Simulation summary

r2SCAN predicts that Ga1 In1 Sn3 (space group P2_1/m, No. 11) has a nearest neighbours (Ga–Sn) of 2.88 Å, a nearest neighbours (Sn–Sn) of 3.07 Å and a nearest neighbours (In–Sn) of 3.16 Å.

r2SCAN gives Ba6 Pd1 Pt1 (space group P-31c, No. 163) a nearest neighbours (Ba–Pt) of 3.16 Å and a nearest neighbours (Ba–Pd) of 3.21 Å.

r2SCAN+rVV10 gives Ba2 Bi2 Sr1 (space group Ibam, No. 72) a nearest neighbours (Sr–Bi) of 3.32 Å and a nearest neighbours (Ba–Bi) of 3.49 Å.

r2SCAN gives Co1 In1 Pd1 Zr1 (space group F-43m, No. 216) a nearest neighbours (Co–In) of 2.80 Å, a nearest neighbours (Pd–In) of 2.80 Å and a nearest neighbours (Zr–Co) of 2.80 Å.

r2SCAN+rVV10 gives Br6 Cs1 Sn1 Y1 (space group P312, No. 149) a nearest neighbours (Y–Br) of 2.80 Å, a nearest neighbours (Sn–Br) of 2.97 Å and a nearest neighbours (Cs–Br) of 3.55 Å.

r2SCAN gives Co2 Hf2 Sc3 (space group C2/m, No. 12) a nearest neighbours (Hf–Co) of 2.51 Å and a nearest neighbours (Sc–Co) of 2.64 Å.

r2SCAN gives Ca1 Mg1 Sn1 (space group P-62m, No. 189) a nearest neighbours (Mg–Sn) of 2.94 Å and a nearest neighbours (Ca–Sn) of 3.28 Å.

r2SCAN gives Pd1 Tb1 Zn1 (space group P-62m, No. 189) a nearest neighbours (Pd–Zn) of 2.64 Å and a nearest neighbours (Tb–Pd) of 2.92 Å.

r2SCAN predicts that Bi1 N1 Ni1 Sr2 (space group P4/mmm, No. 123) has a nearest neighbours (Ni–N) of 1.78 Å, a nearest neighbours (Sr–N) of 2.88 Å and a nearest neighbours (Sr–Bi) of 3.38 Å.

r2SCAN gives Co3 Y1 (space group R-3m, No. 166) a nearest neighbours (Co–Co) of 2.35 Å and a nearest neighbours (Y–Co) of 2.91 Å.

r2SCAN gives La2Cr3O12 (space group Fddd) a nearest neighbours (Cr–O) of 1.61 Å and a nearest neighbours (La–O) of 2.37 Å.

r2SCAN gives Ba1 Ca1 Cu1 Sr2 (space group P4/mmm, No. 123) a nearest neighbours (Ca–Cu) of 2.95 Å, a nearest neighbours (Sr–Cu) of 3.09 Å and a nearest neighbours (Ba–Sr) of 4.27 Å.

r2SCAN+rVV10 predicts that Ga1 S1 Y3 (space group P2_1/m, No. 11) has a nearest neighbours (Y–S) of 2.72 Å and a nearest neighbours (Y–Ga) of 2.94 Å.

r2SCAN predicts that Cu2 Ni6 Pt1 (space group C2/m, No. 12) has a nearest neighbours (Ni–Ni) of 2.41 Å, a nearest neighbours (Ni–Cu) of 2.46 Å and a nearest neighbours (Ni–Pt) of 2.53 Å.

r2SCAN gives CaAu3Ge (space group P4/nmm) a nearest neighbours (Au–Ge) of 2.43 Å and a nearest neighbours (Ca–Au) of 3.18 Å.

r2SCAN+rVV10 predicts that Au1 N1 P2 Sr6 (space group P2_1/c, No. 14) has a nearest neighbours (Sr–N) of 2.56 Å, a nearest neighbours (Sr–Au) of 3.03 Å and a nearest neighbours (Sr–P) of 3.04 Å.

r2SCAN+rVV10 gives Ra1 S2 Tl2 (space group R-3m, No. 166) a nearest neighbours (Tl–S) of 3.00 Å and a nearest neighbours (Ra–S) of 3.22 Å.

r2SCAN gives Sn1 Ti2 V1 (space group Ama2, No. 40) a nearest neighbours (Ti–Ti) of 2.54 Å, a nearest neighbours (Ti–V) of 2.55 Å and a nearest neighbours (Ti–Sn) of 2.87 Å.

r2SCAN gives Mo4 Ti1 V1 (space group C2/m, No. 12) a nearest neighbours (Mo–Mo) of 2.65 Å, a nearest neighbours (V–Mo) of 2.70 Å and a nearest neighbours (Ti–Mo) of 2.73 Å.

r2SCAN predicts that Al1 La1 Zn2 (space group Cmcm, No. 63) has a nearest neighbours (Zn–Zn) of 2.52 Å, a nearest neighbours (Zn–Al) of 2.78 Å and a nearest neighbours (La–Zn) of 3.10 Å.

r2SCAN predicts that Ac1 C3 N6 Y1 (space group R3, No. 146) has a nearest neighbours (C–N) of 1.22 Å, a nearest neighbours (Y–N) of 2.33 Å and a nearest neighbours (Ac–N) of 2.61 Å.

r2SCAN predicts that Co2 Ga1 Mg1 (space group P4/mmm, No. 123) has a nearest neighbours (Co–Ga) of 2.56 Å and a nearest neighbours (Mg–Co) of 2.56 Å.

r2SCAN+rVV10 predicts that Tl2CaPbBr6 (space group P21/c) has a nearest neighbours (Ca–Br) of 2.87 Å, a nearest neighbours (Pb–Br) of 3.00 Å and a nearest neighbours (Tl–Br) of 3.23 Å.

r2SCAN+U predicts that M-type hexaferrite BaFe12O19 has a nearest neighbours (Fe–O) of 1.86 Å and a nearest neighbours (Ba–O) of 2.88 Å.

r2SCAN gives Au1 Gd1 La2 O6 (space group P-1, No. 2) a nearest neighbours (Au–O) of 2.01 Å, a nearest neighbours (Gd–O) of 2.33 Å and a nearest neighbours (La–O) of 2.36 Å.

r2SCAN+rVV10 predicts that Ag1 Bi1 Cl5 K1 (space group C2/c, No. 15) has a nearest neighbours (Ag–Cl) of 2.56 Å, a nearest neighbours (Bi–Cl) of 2.69 Å and a nearest neighbours (K–Cl) of 3.05 Å.

r2SCAN predicts that In1 S8 Zr5 (space group C2/m, No. 12) has a nearest neighbours (Zr–S) of 2.55 Å and a nearest neighbours (In–S) of 3.51 Å.

r2SCAN+rVV10 predicts that Br6 Ga2 Sn1 (space group R3, No. 146) has a nearest neighbours (Ga–Ga) of 2.37 Å, a nearest neighbours (Ga–Br) of 2.39 Å and a nearest neighbours (Sn–Br) of 3.03 Å.

r2SCAN predicts that Co2 In2 Ir2 Mn1 Ti1 (space group P-4m2, No. 115) has a nearest neighbours (Ir–In) of 2.67 Å, a nearest neighbours (Ti–Ir) of 2.67 Å, a nearest neighbours (Co–In) of 2.68 Å and a nearest neighbours (Mn–Co) of 2.68 Å.

r2SCAN gives LaIr4Se8 (space group R-3m) a nearest neighbours (Ir–Se) of 2.46 Å and a nearest neighbours (La–Se) of 2.92 Å.

r2SCAN+rVV10 predicts that KAg2Cl3 (space group Cmcm) has a nearest neighbours (Ag–Cl) of 2.52 Å and a nearest neighbours (K–Cl) of 2.97 Å.

r2SCAN predicts that Co2 Ni1 (space group P-3m1, No. 164) has a nearest neighbours (Co–Co) of 2.45 Å and a nearest neighbours (Ni–Ni) of 2.46 Å.